Calculated properties

crystal & space group & case & method & result & lab value \\
\hline
MgScAlO4 & P2/m & - & DFT (r2SCAN) & formation enthalpy -3.4 eV atom⁻¹ & - \\
ZrNbC2 & P-3m1 & - & DFT (r2SCAN) & lowest Γ-point phonon frequency excluding acoustic modes (imaginary reported as negative) -33.60 cm-1 & - \\
GaSb & - & +1% (110) biaxial strain & DFT-PBEsol & ρ 5.495 g cm⁻³; mean nearest-neighbour distance 2.653 Å; min. Ga–1NN distance 2.653 Å; maximum first-shell bond length around gallium 2.664 Å; strain along the (110) plane normal -0.575 % & unstrained GaSb (cubic, F-43m): density 5.613 g/cm³ (298 K) \\
3C-SiC & F-43m & +2.4% uniaxial strain along [110] & DFT-PBEsol & calculated bandgap 1.0 eV & unstrained SiC (3C, F-43m): band gap 2.39 eV \\
CsAl(SeO4)2 & P-3 & - & DFT (r2SCAN) & net magnetic moment μ 0.0 μB per atom & - \\
Sr2Ga3SnH3 & P3m1 & - & r2SCAN+rVV10 & net magnetic moment μ 0.0 μB per atom & - \\
CoNiSb2 & P-3m1 & double counting: fixed, kelvin: 600 & PBEsol+DMFT at 600 K with a fixed double counting & DMFT magnetic-ion character of the band-edge states (lesser of the two edge values, 0 if there is no gap or a broad band defines it) 0.0 % & - \\
PbMnTc2O6 & P4_2mc & - & r2SCAN+U & formation enthalpy -1.7 eV atom⁻¹ & - \\
LiSc(TeO3)2 & R3 & - & DFT (r2SCAN) & ρ 4.22 g cm⁻³; energy above the convex hull of competing phases 93 meV/atom; atomization energy per atom 4.62 eV atom⁻¹ & - \\
CeMg8Zn & C2/m & - & DFT (r2SCAN) & ρ 2.96 g cm⁻³; energy above the convex hull of competing phases 81 meV/atom; atomization energy per atom 1.92 eV atom⁻¹; D(EF) 0.56 per eV per atom & - \\
PbFCl-type SrIF & - & - & DFT (r2SCAN) & bulk modulus 17 GPa; shear modulus of elasticity 13 GPa; E-modulus 31 GPa & - \\
Al4ZrN5 & R3m & - & DFT (r2SCAN) & ρ 4.11 g cm⁻³; energy above the convex hull of competing phases 87 meV/atom; atomization energy per atom 6.00 eV atom⁻¹; D(EF) 0.04 per eV per atom & - \\